tetragonal CaRuAl4Si2 (space group #123) by r2SCAN -> stiffness matrix element C11 168 GPa, stiffness matrix element C12 49.0 GPa, stiffness matrix element C13 70.6 GPa, stiffness matrix element C33 161 GPa, stiffness matrix element C44 62.5 GPa, stiffness matrix element C66 58.6 GPa
scheelite-type CaMoO4 (space group I41/a) by MS-PBEl -> hole eff. mass (directional harmonic avg.) 2.212 m₀
monoclinic Bi2MnTiO6 (space group #6) by r²SCAN+U -> largest spin magnetic moment in an atom-centered sphere 4.00 μB
BaLa2MnS5 (space group I4/mcm), no spin by HSE06 -> calculated band gap 0.00 eV
trigonal CdZnSe2 (space group #156) by r²SCAN and r²SCAN+rVV10 -> maximum polar LO phonon wavenumber 240 cm^-1
Pt3Ti/amorphous HfO2 interface by r²SCAN with HSE06 band edges (remark: a learned potential made the glass; doubtful) -> Schottky barrier to the valence band 3.29 eV
amorphous SiC2.448 (2.052 g/cm3) by r²SCAN+rVV10 (remark: a learned potential made the glass) -> κ_min (Cahill-Pohl, 300 K) 1.4 W/(m·K), high-temperature amorphous limit of thermal conductivity (Cahill–Pohl) 2.0 W/(m·K), longitudinal speed of sound 9.16 km/s, shear-wave velocity VS 5.40 km/s
rhombohedral CdInSbSe (space group #160) by r²SCAN+rVV10 -> calculated direct band gap 0.11 eV, calculated E_gap with SO coupling 0.00 eV
ZrNb3B4 (space group Pmm2) by r2SCAN -> Bader volume averaged over Zr sites 12.7 Å3, Bader volume averaged over Nb sites 13.7 Å3, Bader volume averaged over B sites 10.3 Å3
monoclinic InSn2Se2Br (space group #11) by r²SCAN+rVV10 -> ρ 5.81 g/cc, signed distance to the hull of all other phases (positive above) 42 meV atom⁻¹, cohesive energy of the solid 3.29 eV/atom
orthorhombic Sc6NbIn5 (space group #65) by r2SCAN -> magnetization M 0.00 μ_B/atom
La3IrBr3 (space group I4132) by r²SCAN+rVV10 -> K0 33 GPa
orthorhombic La2NI2F (space group #72) by r²SCAN+rVV10 -> ⟨q_Bader⟩(La) 1.96 e, ⟨q_Bader⟩(N) -1.66 e, ⟨q_Bader⟩(I) -0.71 e, ⟨q_Bader⟩(F) -0.84 e
scheelite CaWO4 by evGW0 -> calculated band gap 6.90 eV
tetragonal CaBeSe2 (space group #122) by HSE06 -> magnetization M 0.00 μ_B/atom
Ti2PtSi2 (space group C2/m) by r2SCAN -> (ρλ)_max (worst transport axis) 25.5 ×10⁻¹⁶ Ω m²
KFePuS3 (space group P21/m) by r²SCAN+rVV10 -> hull distance 42 meV atom⁻¹, cohesive energy of the solid 4.60 eV/atom, ρ 4.74 g/cc, SOC-corrected formation energy -1.462 eV/atom
monoclinic Y6PTe3Se2 (space group #12) by r²SCAN+rVV10 -> real permittivity ε′ at 633 nm -1.4, imaginary part of the relative permittivity at 633 nm 6.9
tetragonal CdBeS2 (space group #122), mobile holes (h⁺) by r²SCAN with spin–orbit coupling -> (PF/τ)_max (300 K, abs(S) ≥ 100 μV/K) 15 ×10¹⁰ W/(m K² s)
orthorhombic Zr5Sn (space group #65) by r2SCAN -> formation energy per atom -0.25 eV/atom
tetragonal Cu2InBSe4(1 0 1) surface (space group #82), Cu termination above Se and, on the other side, Se termination above B by r2SCAN -> mean surface excess energy per unit area 0.31 J/m2, mean tensile surface stress τ (in-plane average) 0.3 N/m
monoclinic Ag3F8(1 0 0) surface (space group #14) by r2SCAN -> specific surface energy 0.30 J/m2
Ag2MgSnSe4 (space group I-42m), holes by HSE06 with spin–orbit coupling -> Seebeck coefficient at 900 K and a carrier concentration of 1e+18 cm⁻³ 665 μV K⁻¹, Seebeck coefficient at 900 K and a carrier concentration of 1e+19 cm⁻³ 514 μV K⁻¹, Seebeck coefficient at 900 K and a carrier concentration of 1e+20 cm⁻³ 322 μV K⁻¹, Seebeck coefficient at 900 K and a carrier concentration of 1e+21 cm⁻³ 160 μV K⁻¹
triclinic ZnIn3PSe4 (space group #1) by PET-MAD-S 1.6 (machine-learned potential) -> atomic volume 27.1 Å3/atom
double perovskite LiPr2IrO6 by r2SCAN -> stiffness matrix element C46 4.3 GPa
tetragonal Sc3Ru2Au (space group #123) by SevenNet-0 (machine-learned potential) (remark: without LO-TO splitting) -> highest phonon wavenumber at q = 0 (without LO–TO splitting) 237 cm^-1
monoclinic Cd2Se3S (space group #7) by AMSET without the carriers' screening of phonons (r²SCAN's bands fitted to HSE06's, with spin-orbit coupling) -> relative contribution of polar optical phonons to hole scattering in the pure crystal at 600 K 98 %, p-type power factor anisotropy at 600 K (AMSET, best-axis peak over worst-axis value at the same doping) 1.1, maximum p-type power factor along the best axis at 600 K from AMSET 19.9 μW/(cm K²), p-type conductivity at p = 10¹⁹ cm⁻³ and 600 K (AMSET) 25 S/cm, μh (p = 10¹⁹ cm⁻³, 600 K, AMSET) 16 cm2/V·s
L21 Rh2NiSn(1 1 0) surface, 6.5 Å slab by PBEsol -> specific surface energy 1.71 J/m2
TiC (space group P-6m2), on the lattice of WC by r2SCAN -> calculated band gap 0.00 eV
orthorhombic Ag2InSbSe4 (space group #22) by LDA -> N(E) within ~0.4 eV of EF 0.289 states/eV per atom
CdZn2Te3 (space group Cc), Te vacancy, site 4a at 0.13 0.26 0.87 by HSE06 (remark: further charges may be stable) -> E(2+/0) - E_VBM 0.91 eV, E_CBM - E(2+/0) 1.10 eV, E(0/2-) - E_VBM 1.65 eV, E_CBM - E(0/2-) 0.37 eV
tetragonal SrCu4SbP2 (space group #123) by r2SCAN -> stiffness matrix element C11 148 GPa, stiffness matrix element C12 21.5 GPa, stiffness matrix element C13 57.2 GPa, stiffness matrix element C33 90.7 GPa, stiffness matrix element C44 44.8 GPa, stiffness matrix element C66 26.1 GPa